Computed values

| Crystal | Space group | Theory | Debye average elastic wave velocity (v$_m$) [km/s] | max. P-wave velocity V$_P$ over all directions [km/s] | Lowest elastic wave velocity along any direction [km/s] | Polycrystalline specific acoustic impedance ρv_L [MRayl] | Cahill minimum thermal conductivity κ$_{min}$ at room temperature [W/m-K] |
|---|---|---|---|---|---|---|---|
| Cu$_2$MgGeTe$_4$ | I-42m | r²SCAN | 2.23 | 4.09 | 1.59 | 20.6 | 0.45 |